Calculated properties

Compound	Symmetry	Method	Result
Bi2 La4 Sn1	I-42d, #122	r2SCAN+rVV10	principal component of the electric field gradient at the lanthanum site -4.63 ×10²¹ V/m²; η of the EFG at La 0.32; La quadrupolar coupling magnitude 23.1 MHz; max. NQR freq. (La) 4.89 MHz; principal component of the electric field gradient at the tin site 5.05 ×10²¹ V/m²; η of the EFG at Sn 0.00
N2 Ni1 Sr2	I4/mmm, #139	r2SCAN	principal component of the electric field gradient at the strontium site 7.02 ×10²¹ V/m²; η of the EFG at Sr 0.10; Sr quadrupolar coupling magnitude 51.8 MHz; max. NQR freq. (Sr) 8.62 MHz; principal component of the electric field gradient at the nickel site -2.69 ×10²¹ V/m²; η of the EFG at Ni 0.13
C1 Ge6 Ti10	P-31m, #162	r2SCAN	principal component of the electric field gradient at the germanium site 9.20 ×10²¹ V/m²; η of the EFG at Ge 0.84; Ge quadrupolar coupling magnitude 43.6 MHz; max. NQR freq. (Ge) 6.83 MHz; principal component of the electric field gradient at the carbon site -0.31 ×10²¹ V/m²; η of the EFG at C 0.00
Fe1 Ir1 Ni2	Pmmn, #59	r2SCAN	principal component of the electric field gradient at the iron site 0.66 ×10²¹ V/m²; principal component of the electric field gradient at the nickel site 2.20 ×10²¹ V/m²; η of the EFG at Ni 0.25; Ni quadrupolar coupling magnitude 8.61 MHz; max. NQR freq. (Ni) 4.35 MHz
MgCo6As2P2	Amm2	r2SCAN	principal component of the electric field gradient at the magnesium site 0.38 ×10²¹ V/m²; η of the EFG at Mg 0.56; Mg quadrupolar coupling magnitude 1.83 MHz; max. NQR freq. (Mg) 0.521 MHz; principal component of the electric field gradient at the phosphorus site -3.52 ×10²¹ V/m²; η of the EFG at P 0.57
Ca2 In2 N1 Sr2	I4_1/amd, #141	r2SCAN	principal component of the electric field gradient at the nitrogen site -0.41 ×10²¹ V/m²; η of the EFG at N 0.00; N quadrupolar coupling magnitude 0.204 MHz; max. NQR freq. (N) 0.153 MHz
Ga1 Rh2 Sc4 Zn1	R-3m, #166	r2SCAN	principal component of the electric field gradient at the rhodium site -0.18 ×10²¹ V/m²; η of the EFG at Rh 0.00; principal component of the electric field gradient at the zinc site -0.11 ×10²¹ V/m²; η of the EFG at Zn 0.00; Zn quadrupolar coupling magnitude 0.325 MHz; max. NQR freq. (Zn) 0.097 MHz
Ge1 Rh3 Sr2	R-3m, #166	r2SCAN	principal component of the electric field gradient at the strontium site 2.14 ×10²¹ V/m²; η of the EFG at Sr 0.00; Sr quadrupolar coupling magnitude 15.8 MHz; max. NQR freq. (Sr) 2.63 MHz; principal component of the electric field gradient at the rhodium site -7.13 ×10²¹ V/m²; η of the EFG at Rh 0.42
Eu1 Ga1 Ge1	P6_3/mmc, #194	r2SCAN	principal component of the electric field gradient at the gallium site 1.17 ×10²¹ V/m²; η of the EFG at Ga 0.06; Ga quadrupolar coupling magnitude 4.83 MHz; max. NQR freq. (Ga) 2.42 MHz; principal component of the electric field gradient at the germanium site -3.17 ×10²¹ V/m²; η of the EFG at Ge 0.04
As1 Fr1 Li2	Pmmn, #59	r2SCAN+rVV10	principal component of the electric field gradient at the francium site -23.5 ×10²¹ V/m²; η of the EFG at Fr 0.21; principal component of the electric field gradient at the lithium site 0.31 ×10²¹ V/m²; η of the EFG at Li 0.00; Li quadrupolar coupling magnitude 0.298 MHz; max. NQR freq. (Li) 0.149 MHz
Ni2GaP	P21/c	r2SCAN	principal component of the electric field gradient at the gallium site 5.32 ×10²¹ V/m²; η of the EFG at Ga 0.68; Ga quadrupolar coupling magnitude 22.0 MHz; max. NQR freq. (Ga) 11.8 MHz; principal component of the electric field gradient at the phosphorus site -3.28 ×10²¹ V/m²; η of the EFG at P 0.22
Ac2 Cs2 Np1 Se6	C2/m, #12	r2SCAN+rVV10	principal component of the electric field gradient at the cesium site -8.33 ×10²¹ V/m²; η of the EFG at Cs 0.21; Cs quadrupolar coupling magnitude 0.691 MHz; max. NQR freq. (Cs) 0.147 MHz; principal component of the electric field gradient at the actinium site 14.7 ×10²¹ V/m²; η of the EFG at Ac 0.03